First-principles data

compound & space group & theory & result \\
\hline
NaCo3Se6 & P-31m & DFT (PBEsol) & density 5.22 g/cm3; DOS at the Fermi level 0.60 per eV per atom \\
IrLa2I & R-3m & r2SCAN+rVV10 & density 7.81 g/cm3; energy above the lowest-energy combination of other phases 29 meV atom⁻¹; cohesive energy 5.58 eV atom⁻¹; DOS at the Fermi level 0.37 per eV per atom \\
Ge2SeCl2 & P-3m1 & r2SCAN+D4 & density 3.96 g/cm3; energy above the lowest-energy combination of other phases 116 meV atom⁻¹ \\
NiCs2O3 & Cmcm & r2SCAN+U & density 4.64 g/cm3 \\
Ni2Co2CeSi & Cmmm & r2SCAN meta-GGA & density 8.23 g/cm3; cohesive energy 4.97 eV atom⁻¹; DOS at the Fermi level 0.74 per eV per atom \\
half-Heusler SnAuSc & - & r2SCAN meta-GGA & density 8.87 g/cm3; energy above the lowest-energy combination of other phases -167 meV atom⁻¹; cohesive energy 4.42 eV atom⁻¹ \\
PtRhRe & Pnma & r2SCAN meta-GGA & density 18.66 g/cm3; energy above the lowest-energy combination of other phases 6 meV atom⁻¹; cohesive energy 6.33 eV atom⁻¹; DOS at the Fermi level 0.69 per eV per atom \\
LuLaO3 & R3c & r2SCAN meta-GGA & density 8.01 g/cm3; energy above the lowest-energy combination of other phases 22 meV atom⁻¹; cohesive energy 7.12 eV atom⁻¹ \\
CsAlO2 & Fd-3m & r2SCAN meta-GGA & density 4.75 g/cm3; energy above the lowest-energy combination of other phases -175 meV atom⁻¹ \\
PaLuO4 & R-3m & r2SCAN meta-GGA & density 10.23 g/cm3; energy above the lowest-energy combination of other phases 16 meV atom⁻¹; cohesive energy 7.60 eV atom⁻¹ \\
ZrNa2Br6 & P-31m & rev-vdW-DF2 & density 3.80 g/cm3 \\
Ga5OsZr3 & P-62m & DFT (PBEsol) & density 8.75 g/cm3; DOS at the Fermi level 0.27 per eV per atom \\
GaBiO3 & P4mm & r2SCAN+rVV10 & density 8.59 g/cm3; energy above the lowest-energy combination of other phases 22 meV atom⁻¹; cohesive energy 4.56 eV atom⁻¹ \\
TaSrCsO4 & P212121 & r2SCAN meta-GGA & density 5.96 g/cm3; energy above the lowest-energy combination of other phases 67 meV atom⁻¹; cohesive energy 6.02 eV atom⁻¹ \\
MgH5B & I212121 & r2SCAN meta-GGA & density 0.85 g/cm3; energy above the lowest-energy combination of other phases 22 meV atom⁻¹; cohesive energy 3.03 eV atom⁻¹ \\
Ti2N2ClF & P21/m & r2SCAN+rVV10 & density 3.33 g/cm3; cohesive energy 5.79 eV atom⁻¹ \\